Ti2Co3Ni2Al3 (No. 99) (at a pressure of 6 GPa) was studied in PBEsol (remark: doubtful: the run may have ended in a false, metastable or unconverged electronic or spin state), where its magnetic moment equals 0.00 μB/atom. Within HSEsol, Na20Ag4Ge7RuSe28 (No. 1) is found to have a magnetic moment of 0.00 μB/atom. Ag2PbNpCl8 (No. 2) was studied in r2SCAN+U, where its magnetic moment equals 0.25 μB/atom. BaSr6Mg2 (No. 123) was studied in r2SCAN, where its magnetic moment equals 0.00 μB/atom. Within r2SCAN-L, LuMn2Ge2 (No. 69) is found to have a magnetic moment of 0.81 μB/atom. Within r2SCAN, ZrVW (No. 74) is found to have a magnetic moment of 0.00 μB/atom. TaO(AsO4) (No. 29) was studied in r2SCAN, where its magnetic moment equals 0.00 μB/atom. BaCoS2 (No. 2) was studied in r2SCAN, where its magnetic moment equals 0.00 μB/atom. Within r2SCAN+rVV10, La9As5O5 (No. 85) is found to have a magnetic moment of 0.00 μB/atom. CaCuNiO4 (Pnma) was studied in r2SCAN (remark: the magnetic order is undecided), where its magnetic moment equals 0.14 μB/atom. Within r2SCAN, KGdS2 (R-3m) (remark: the magnetic order is undecided) is found to have a magnetic moment of 0.00 μB/atom. weberite calcium pyroantimonate was studied in r2SCAN+rVV10, where its magnetic moment equals 0.00 μB/atom. CoFe5 (No. 38) (+0.8% strain applied along the [100] axis) was studied in HSE06, where its magnetic moment equals 2.63 μB/atom. Within r2SCAN+rVV10, ordered CdSe0.875S0.125 (No. 216) is found to have a magnetic moment of 0.00 μB/atom. Within LDA, ordered PbCuCrTe0.5S2.5 (No. 6) is found to have a magnetic moment of 0.50 μB/atom. Within HSE06, MgVN2 (P63/mmc) (on the lattice of MgMoN2) is found to have a magnetic moment of 0.25 μB/atom. Within HSE06, PX-phase lead titanate is found to have a magnetic moment of 0.00 μB/atom. Within r2SCAN, SrTcTeO6 (P312) is found to have a magnetic moment of 0.00 μB/atom. Ba3Au (Cmcm) was studied in r2SCAN+rVV10, where its magnetic moment equals 0.13 μB/atom. BiCoMn2O6 (No. 29) was studied in r2SCAN+U+rVV10, where its magnetic moment equals 0.40 μB/atom. Pd2HfS6 (No. 156) was studied in r2SCAN+rVV10, where its magnetic moment equals 0.00 μB/atom. Within optB88-vdW, Ca2FeO3Cl (No. 129) is found to have a magnetic moment of 0.60 μB/atom. Within r2SCAN+U, LuUO4 (No. 166) is found to have a magnetic moment of 0.00 μB/atom. Within r2SCAN, Nb15VMn15Si (R3m) is found to have a magnetic moment of 0.00 μB/atom. Within PBEsol, Cr4Al11 (P-1) (+3.6% uniaxial strain along [100]) is found to have a magnetic moment of 0.30 μB/atom. Within r2SCANh, AgMg23Cd7GaO32 (No. 8) is found to have a magnetic moment of 0.00 μB/atom. FePO4 (iron phosphate) (No. 2) was studied in r2SCAN+U, where its magnetic moment equals 0.00 μB/atom. K2AuCoO4 (No. 6) was studied in HSE06, where its magnetic moment equals 0.00 μB/atom. Zr2NiRu (No. 123) was studied in r2SCAN, where its magnetic moment equals 0.00 μB/atom. Within r2SCAN, Ag3O (No. 148) is found to have a magnetic moment of 0.00 μB/atom. Within r2SCAN+SOC, VFe (No. 123) (remark: doubtful) is found to have a magnetic moment of 0.41 μB/atom. Measurements on VFe (CuZn type, Pm-3m) find a saturation moment per atom of 0.49 μB (0 K, ordered state). NbMo3O11 (No. 11) was studied in r2SCAN+U+rVV10 (remark: the magnetic order is undecided), where its magnetic moment equals 0.07 μB/atom.